{"compound": "Na4CdO3", "space_group": "P21/c", "method": "r2SCAN+rVV10", "unit cell volume [Å³]": 458.6, "number of formula units Z": 4}
{"compound": "AgBiSF2", "space_group": "Cmcm", "method": "PET-MAD-S 1.6 (machine-learned potential)", "unit cell volume (Z = 4) [Å³]": 390.8, "volume per atom [Å³]": 19.54}
{"compound": "Ca2PtZn", "space_group": "Amm2", "method": "hybrid DFT (HSE06)", "unit cell volume (8 atoms) [Å³]": 200.5}
{"compound": "Nb3Ti2Mo2", "space_group": "R-3m", "method": "r2SCAN+D3(BJ)", "unit cell volume (hexagonal axes) [Å³]": 348.0, "number of formula units Z": 3}
{"compound": "KTlUI6", "space_group": "P-31c", "method": "r2SCAN+U", "unit cell volume [Å³]": 895.5, "number of formula units Z": 2}
{"compound": "Mg2LaTe3F", "space_group": "P-6m2", "method": "DFT (PBEsol)", "unit cell volume (7 atoms) [Å³]": 173.3}
{"compound": "ordered InP0.25As0.5Sb0.25", "space_group": "P-4m2", "method": "PET-OMAD-S (machine-learned potential)", "unit cell volume (8 atoms) [Å³]": 231.8}
{"compound": "RbCuZrS3", "space_group": "Cmcm", "method": "r2SCANh", "unit cell volume [Å³]": 544.8, "number of atoms in the cell": 24}
{"compound": "Cu3AgAl3", "space_group": "R3", "method": "PET-OMAD-S (machine-learned potential)", "unit cell volume (hexagonal axes, 21 atoms) [Å³]": 287.0}
{"compound": "Cd2SiTe4", "space_group": "I-42m", "method": "DFT (PBEsol)", "unit cell volume (Z = 2) [Å³]": 465.8}
{"compound": "actinium bromide (AcBr3)", "space_group": "P6_3/m", "method": "DFT (r2SCAN)", "unit cell volume (Z = 2) [Å³]": 273.7}
{"compound": "NaSr2AlP3", "space_group": "C2/m", "method": "DFT (r2SCAN)", "unit cell volume (Z = 8) [Å³]": 1345}
{"compound": "KNi2S2", "space_group": "I4/mmm", "method": "DFT (r2SCAN)", "unit cell volume [Å³]": 180.6, "number of atoms in the cell": 10, "volume per atom [Å³]": 18.06}
{"compound": "TaTi3Si4", "space_group": "Pmmm", "method": "DFT (PBEsol)", "unit cell volume (Z = 1) [Å³]": 116.0}
{"compound": "V5MoNi2", "space_group": "P-4m2", "method": "DFT (PBEsol)", "unit cell volume (8 atoms) [Å³]": 100.6}
{"compound": "NbFePt4", "space_group": "C2/m", "method": "DFT (r2SCAN)", "unit cell volume [Å³]": 182.0, "number of atoms in the cell": 12}
{"compound": "AuGaSTe", "space_group": "I2_12_12_1", "method": "hybrid DFT (HSE06)", "unit cell volume (Z = 4) [Å³]": 410.3, "volume per atom [Å³]": 25.65}
{"compound": "Co2PtNi", "space_group": "Pmmm", "method": "SevenNet-0 (machine-learned potential)", "unit cell volume (Z = 1) [Å³]": 48.56, "volume per atom [Å³]": 12.14}
{"compound": "VWN3", "space_group": "Cmcm", "method": "DFT (r2SCAN)", "unit cell volume (40 atoms) [Å³]": 410.8}
{"compound": "AlB2-type zirconium diboride", "method": "DFT (r2SCAN)", "unit cell volume [Å³]": 30.86, "number of atoms in the cell": 3, "volume per atom [Å³]": 10.29}
{"compound": "BaAlSiH", "space_group": "P3m1", "method": "DFT (LDA)", "unit cell volume [Å³]": 79.57, "number of atoms in the cell": 4}
{"compound": "beta-PtAl", "method": "PET-OMAD-S (machine-learned potential)", "unit cell volume [Å³]": 28.63, "number of atoms in the cell": 2, "volume per atom [Å³]": 14.32}
{"compound": "VW3S4Te4", "space_group": "Pm", "method": "r2SCAN+D3(BJ)", "unit cell volume (12 atoms) [Å³]": 261.1}
{"compound": "BSc3Al3Sb7", "space_group": "R3m", "method": "DFT (r2SCAN)", "unit cell volume (hexagonal axes) [Å³]": 1277, "number of atoms in the cell": 42}